According to PBE, Gd211 (BaGd₂CuO₅) (space group P4/mbm, No. 127) has a total spin moment per formula unit of 0.00 μB.
At the r²SCAN level, ZnCaSi₂ (space group Cmcm, No. 63) shows a total spin moment per formula unit of 0.00 μB.
At the r²SCAN level, PtFe₃ (space group P4/mmm, No. 123) shows a total spin moment per formula unit of 9.30 μB.
According to r²SCAN, Sc6Hf(CN2)2N6 (space group C2/m) has a total spin moment per formula unit of 0.00 μB.